- Ca4S3O [Pm-3m]: PET-MAD-S 1.6 (machine-learned potential) (remark: doubtful: the cell and its end members may not have kept one structure) energy of mixing from CaO and CaS in the Fm-3m structure 187.6 meV/atom